First-principles data

r2SCAN+rVV10 gives monoclinic SrTcBr$_{6}$ (#12) an energy above the ground-state hull of 62 meV atom⁻¹, an atomisation energy per atom of 3.39 eV per atom and a theoretical density of 4.38 g cm⁻³.
DFT (r2SCAN) gives LaRh2SnP (P4/nmm) a principal EFG component V$_{zz}$ at the La site of 6.63 ×10²¹ V/m², an EFG asymmetry parameter η at the La site of 0.00, a La NQCC (absolute value) of 33.0 MHz, a highest-frequency La NQR line of 7.07 MHz, a principal EFG component V$_{zz}$ at the Sn site of -12.4 ×10²¹ V/m² and an EFG asymmetry parameter η at the Sn site of 0.00.
r2SCAN+rVV10 gives monoclinic Cs$_{3}$NaAg$_{2}$As$_{2}$ (#6) a CBM effective mass of 0.45 m_e.
r2SCAN0 gives Zr$_{2}$InC MAX phase a single-crystal elastic constant C33 of 252 GPa, a single-crystal elastic constant C44 of 84.5 GPa and a single-crystal elastic constant C66 of 104 GPa.
DFT (r2SCAN) gives tetragonal double perovskite Ba$_{2}$HoTaO$_{6}$ (at T = 300 K) a lattice thermal conductivity κ$_{L}$ in the a direction of 2.3 W/mK, a lattice thermal conductivity along the b axis of 2.3 W/mK and a κ$_{L}$,c of 2.4 W/mK.
r2SCAN+rVV10 with HSE06 band edges predicts that F-43m InSb(110) on F-43m YPtSb(110) has a valence band discontinuity ΔE$_{v}$ (positive if higher in InSb) of -0.728 eV and a conduction band discontinuity ΔE$_{c}$ (positive if higher in InSb) of -1.28 eV.
r2SCAN+rVV10 with HSE06 band edges gives ε-Cu$_{15}$Si$_{4}$(100) on top of zinc-blende ZnTe(100) (remark: this method failed a lab check: a barrier's change between two metals on one substrate) an E$_{c}$ − E$_{F}$ at the interface of 1.16 eV and an E$_{F}$ − E$_{v}$ at the interface of 0.876 eV.
DFT (r2SCAN) gives tetragonal Pd$_{2}$Pt$_{3}$Ag (#123) a ⟨V$_{Bader}$⟩(Pd) of 13.9 Å³, a ⟨V$_{Bader}$⟩(Pt) of 16.8 Å³ and a ⟨V$_{Bader}$⟩(Ag) of 14.6 Å³.
HSE06+BSE gives monoclinic SrTa$_{2}$O$_{6}$ (#12) (+1.5% biaxial strain parallel to (100), zero out-of-plane strain) an E$_{b}$ (lowest direct exciton) of 1.152 eV, an optical gap (lowest bright exciton) of 5.023 eV and a RI at 589 nm (incl. excitons) of 2.019.
DFT (r2SCAN) predicts that Ca2CuAu6 (P-3m1) has a reflectance at a wavelength of 450 nm of 56 %, a reflectance at a wavelength of 550 nm of 64 %, a reflectance at a wavelength of 633 nm of 70 % and a reflectance at a wavelength of 650 nm of 71 %.
r2SCAN+rVV10 predicts that Cs2SiTe2S (C2/m) has a volume of 40.6 Å³ per atom.
DFT (r2SCAN) gives Y2NbCo2 (Immm) an average partial charge on yttrium by Bader partitioning of 1.48 e, an average partial charge on niobium by Bader partitioning of -0.15 e and an average partial charge on cobalt by Bader partitioning of -1.41 e.